First-principles data

Br4FeNa (P-42c)
functional: r2SCAN+U+rVV10
ΔE to next VB (same spin): 0.00 eV

Cl7PoZr3 (P1)
functional: r2SCAN+rVV10
ΔE to next VB (same spin): 0.05 eV

Mn2S4Sc (P4_1)
functional: r²SCAN
ΔE to next VB (same spin): 0.00 eV

CaMnO48P12Ti8 (R-3)
functional: r2SCAN+U
ΔE to next VB (same spin): 0.00 eV
separation of the valence-band edges of the two spin channels: 0.12 eV

Br4GdH2Pr (P-6m2)
functional: r2SCAN+rVV10
ΔE to next VB (same spin): 0.27 eV

BCoLiO3 (P-1)
functional: r2SCAN+U
ΔE to next VB (same spin): 0.00 eV

Co2F8MgSr (P2/m)
functional: r2SCAN+U
ΔE to next VB (same spin): 0.00 eV

CsF6NiPb (P312)
functional: r2SCAN+U
ΔE to next VB (same spin): 1.22 eV

AsCdNi2O6 (P1)
functional: r2SCAN+U
ΔE to next VB (same spin): 0.36 eV

orthorhombic lutetium chromite
functional: r2SCAN+U
ΔE to next VB (same spin): 0.00 eV

Br2FGaMn (P4/mmm)
functional: r2SCAN+U
ΔE to next VB (same spin): 0.38 eV

As2MnSe4 (C2/m)
functional: r2SCAN+rVV10
ΔE to next VB (same spin): 0.01 eV

Br2Cl4Cs2Os (I4/mmm)
functional: r2SCAN+rVV10
ΔE to next VB (same spin): 0.40 eV

Cu2F9K3Li (P-3m1)
functional: r²SCAN
ΔE to next VB (same spin): 0.91 eV

RbTlCoO3 (P-1)
functional: r2SCAN+U
ΔE to next VB (same spin): 0.01 eV

CaCuCrSe3 (P21/m)
functional: r²SCAN
ΔE to next VB (same spin): 0.02 eV